{"formula": "Ni₁₄CuAs", "sg": "Amm2", "xc": "r2SCAN meta-GGA", "net magnetization [Bohr magnetons per atom]": 0.5}
{"formula": "film of silicon(100) (Fd3̄m) on Si₃Ge(110) (P4̄m2) [diamond structure (100)], coincidence cell 2", "xc": "r²SCAN+rVV10", "remark": "not checked against measurements", "valence band offset ΔE_v (positive if lower in Si₃Ge) [eV]": -0.25, "conduction band offset ΔE_c (positive if lower in Si₃Ge) [eV]": 0.04, "experiment": "the interface of Si with Si0.75Ge0.25: conduction band offset = 20 meV (Si0.75Ge0.25's edge is the higher, film, SiGe compressively strained on unstrained Si, type II, heavily doped, uncertainty at least 60 meV, X-ray photoelectron spectroscopy); the interface of Si0.75Ge0.25 with Si: valence band offset = 0.13 eV (Si0.75Ge0.25's edge is the higher)"}
{"formula": "MgPt₅Ag₂", "sg": "I4/mmm", "xc": "r2SCAN meta-GGA", "interband contribution to ε_2 at 3 eV": 12, "interband contribution to ε_2 at 5 eV": 4.7}
{"formula": "K₂Re₃S₆", "sg": "C2/c", "xc": "r2SCAN meta-GGA", "shortest S–S distance [Å]": 2.13, "minimum Re–S interatomic distance [Å]": 2.39, "minimum K–S interatomic distance [Å]": 3.07}
{"formula": "Ba3MnTi2O9", "sg": "P-3m1", "xc": "r²SCAN+U", "ratio of bulk to shear moduli (K/G)": 1.50, "longitudinal wave speed c_L [km s⁻¹]": 7.30, "transverse sound velocity [km s⁻¹]": 4.34, "average sound velocity [km s⁻¹]": 4.80, "Debye temp. [K]": 617, "lower limit of lattice thermal conductivity [W m-1 K-1]": 1.7}
{"formula": "V₂Ru₂Ga", "sg": "Cmcm", "xc": "DFT (PBEsol)", "average volume per atom [Å3/atom]": 13}
{"formula": "C₈H₁₄O₁₀", "sg": "P2₁/c", "xc": "r²SCAN+rVV10", "minimum H–O interatomic distance [Å]": 0.98, "minimum C–H interatomic distance [Å]": 1.09, "minimum C–O interatomic distance [Å]": 1.22}
{"formula": "SrLa4Si3O13", "sg": "P63", "xc": "r2SCAN meta-GGA", "remark": "signs depend on the cell's orientation", "e14 [C m⁻²]": -0.04, "e15 [C m⁻²]": 0.08, "e31 [C m⁻²]": 0.19, "e33 [C m⁻²]": 0.05}
{"formula": "RbTlIn2I4", "sg": "P2/m", "xc": "mBEEF", "average volume per atom [Å3/atom]": 47}
{"formula": "chalcopyrite cadmium germanium phosphide", "xc": "full matrix elements in PBEsol, on HSE06's bands", "hole mobility calculated with full matrix elements [cm²/Vs]": 550}
{"formula": "Re₅Si", "sg": "Cmmm", "case": "on the lattice of Re5Ga", "xc": "r2SCAN meta-GGA", "average DOS within approximately ±0.2 eV of the Fermi level [states/eV per atom]": 0.977}
{"formula": "Hf₃SnO₈", "sg": "P2", "xc": "HSE06 hybrid DFT", "remark": "without LO-TO splitting", "top zone-centre optical mode [cm-1]": 778}
{"formula": "Sr2TiO(AsO4)2", "sg": "Cc", "xc": "r2SCAN meta-GGA", "E(VB) − E(VB−1) [eV]": 0.00}
{"formula": "Mn₂RhO₆", "sg": "P4₂/mnm", "xc": "r2SCAN meta-GGA", "ΔH_f [eV/atom]": -1.6}
{"formula": "Na₃Nd₂PaTe₆", "sg": "C2/m", "xc": "r²SCAN+rVV10", "remark": "4f levels left out", "Fermi-level DOS including spin-orbit effects [per eV per atom]": 0.62}
{"formula": "K₂TlP₇", "sg": "Cc", "xc": "DD-r²SCANH with spin-orbit coupling", "calculated energy band gap [eV]": 2.5}
{"formula": "MoMn3B4", "sg": "Pm", "case": "(011) surface", "xc": "r2SCAN meta-GGA", "surface formation energy [J/m²]": 2.9}
{"formula": "amorphous Ge₃₄Si₃₅Te₃₁", "xc": "r²SCAN+rVV10", "remark": "a learned potential made the glass", "mass per unit volume [g/cm³]": 4.51}
{"formula": "NiPtO₃", "sg": "R3̄", "xc": "r²SCAN+U", "effective mass of electrons in the (001) plane [mₑ]": 2.9, "electron effective mass along the c axis [mₑ]": 3.3}
{"formula": "Ge₂Si₃C₃", "sg": "Amm2", "case": "neutral Si on the C site (site 2 of 2), 32-atom cell", "xc": "GFN1-xTB (tight binding)", "average DOS within approximately ±0.4 eV of the Fermi level [states/eV per atom]": 0.112}
{"formula": "Fm-3m Rh(111) on P-1 In4Sn3O12(001)", "xc": "r²SCAN+rVV10", "smallest cross-interface atomic separation [Å]": 2.02, "interface dipole [eV]": -0.19}
{"formula": "Zr(PO4)F", "sg": "C2/c", "case": "Pm on Zr's site, in the growth that favours it most", "xc": "r²SCAN with HSE06 band edges", "remark": "further charges may be stable", "defect formation energy at mid-gap [eV]": 1.39}
{"formula": "Tb₆CrSbTe", "sg": "P6̄", "case": "double counting: fixed, bands: r2scan, kelvin: 600", "xc": "r²SCAN+DMFT at 600 K with a fixed double counting, paramagnetic", "remark": "4f levels left out; 4f moments left out", "DMFT bandgap E_g in the PM phase [eV]": 0.0, "correlation-induced mass enhancement calculated with DMFT": 1.27, "γ_DMFT per f.u. [mJ/(mol K²)]": 24.1, "local magnetic moment at long times in dynamical mean-field theory [Bohr magnetons]": 1.28, "instantaneous local moment (DFT+DMFT) [Bohr magnetons]": 2.62}
{"formula": "rock-salt YN", "sg": "Fm-3m", "case": "holes", "xc": "HSE06 with spin–orbit coupling", "largest ratio of power factor to scattering time at room temperature with a thermopower of at least 100 μV/K in magnitude [×10¹⁰ W/(m K² s)]": 11, "largest ratio of power factor to scattering time at 600 K with a thermopower of at least 100 μV/K in magnitude [×10¹⁰ W/(m K² s)]": 36}